Computed values

With r²SCAN+rVV10, we obtain for ordered W₀.₅Mo₀.₅TeSe [P3m1] a shear elastic modulus of 34.0 GPa, a Young's modulus (Y) of 81.8 GPa, a Poisson's ratio ν of 0.20, a calculated density of 8.33 g cm⁻³, a bulk modulus −V(∂P/∂V) of 36.8 GPa and a universal anisotropy index A^U of 3.0. With r2SCAN, we obtain for Mg₇Nd₄Ge₆ [C2/m] a shear elastic modulus of 47.0 GPa, a Young's modulus (Y) of 113 GPa, a Poisson's ratio ν of 0.21, a calculated density of 5.05 g cm⁻³, a bulk modulus −V(∂P/∂V) of 64.0 GPa and a universal anisotropy index A^U of 0.18.